Computed values

HSE run on double perovskite InAgCs2F6 (Fm-3m) finished: unit cell volume = 766.9 Å³, number of atoms in the cell = 40
DFT-LDA run on scrutinyite (lead(IV) oxide) (remark: doubtful: it relaxed to a cell whose proportions differ from the given one's by over 8%) finished: unit cell volume (12 atoms) = 156.9 Å³, volume per atom = 13.07 Å³
rev-vdW-DF2 run on Ni2CaBaSi2 (P4mm) finished: unit-cell volume = 132.5 Å³, number of formula units Z = 1
r²SCAN run on chromium(II) selenide (P4_2/mmc) finished: volume of the conventional unit cell = 95.40 Å³, number of atoms in the cell = 4
PBE+rVV10L run on Sc2AgNaTe2Se2 (P4/mmm) finished: unit cell volume (8 atoms) = 191.3 Å³
r²SCAN run on MnLi2Si (P4/nmm) finished: unit-cell volume = 111.1 Å³, number of formula units Z = 2
r²SCAN run on nickeline (NiAs) (P63/mmc) finished: unit cell volume = 56.38 Å³, number of formula units Z = 2
optPBE-vdW run on RuMoTa4C2N4 (Cm) finished: unit-cell volume = 282.2 Å³, number of formula units Z = 2, volume per atom = 11.76 Å³
GGA-PBEsol run on Sn2Na (Fmmm) finished: unit cell volume = 322.8 Å³, number of formula units Z = 4
PET-MAD-S 1.6 (machine-learned potential) run on HgCuAgGeS4 (I-4) finished: cell volume V = 343.3 Å³, number of formula units Z = 2
mBEEF run on Lu4CGa2 (I4/mmm) finished: unit cell volume = 302.8 Å³, number of atoms in the cell = 14
HSE run on Co3NbV2 (P4/mmm) (remark: doubtful: it relaxed to a cell whose proportions differ from the given one's by over 8%) finished: cell volume V (6 atoms) = 79.06 Å³
mBEEF run on Cu3Au-type Cu3Pt finished: cell volume V = 49.35 Å³, number of formula units Z = 1
PBE0 run on Ag4SiGeTe6 (Cm) finished: unit cell volume (24 atoms) = 744.6 Å³
r²SCAN run on CrCs2OBr5 (I4mm) finished: unit cell volume (Z = 2) = 606.4 Å³
r²SCAN run on Hf2MgO5 (Cmcm) finished: unit cell volume (32 atoms) = 418.8 Å³
SevenNet-0+D3(BJ) (machine-learned potential) run on AlAuF4 (Cmmm) finished: conventional cell volume (Z = 2) = 171.8 Å³
r²SCAN run on Ni2CoW (Pmmn) finished: unit-cell volume (8 atoms) = 92.72 Å³, volume per atom = 11.59 Å³
LAK run on CuAu-ordered InGaP2 (P-4m2) finished: volume of the conventional unit cell (4 atoms) = 94.98 Å³
EAM (force field) run on Ag3Ti (P6_3/mmc) finished: unit cell volume (8 atoms) = 139.0 Å³
PET-OMAD-S (machine-learned potential) run on YAl2 (Fd-3m) finished: volume of the unit cell (24 atoms) = 474.5 Å³
r²SCAN run on MoVSiGe3 (Cm) finished: volume of the unit cell = 343.7 Å³, number of atoms in the cell = 24
HSE06+D3(BJ) run on CuZnO2 (P4/mmm) finished: unit cell volume = 36.89 Å³, number of formula units Z = 1
r²SCAN run on MgAgI3 (R-3) finished: volume of the conventional unit cell (hexagonal axes, Z = 6) = 1050 Å³
r²SCAN run on ZnLuSi (P-6m2) finished: cell volume V = 55.20 Å³, number of formula units Z = 1
r²SCAN run on BiGd6O12 (R-3) finished: volume of the conventional unit cell (hexagonal axes) = 824.8 Å³, number of formula units Z = 3
r²SCAN run on Au4Ca3Sr2 (P2_1/c) finished: unit cell volume (18 atoms) = 502.2 Å³
r²SCAN run on rutile stannic oxide (P4_2/mnm) finished: cell volume = 72.49 Å³, number of atoms in the cell = 6
PET-OMAD-S (machine-learned potential) run on Ir2ZrHfAs2 (P-4m2) finished: conventional cell volume = 113.0 Å³, number of formula units Z = 1
r²SCAN run on PtFe7 (Im-3m) finished: volume of the conventional unit cell (16 atoms) = 197.8 Å³
GGA-PBE run on RuCeP (I4_1md) finished: unit cell volume (12 atoms) = 230.5 Å³
r²SCAN run on Sn2HgGd (P4/mmm) finished: cell volume V = 100.2 Å³, number of atoms in the cell = 4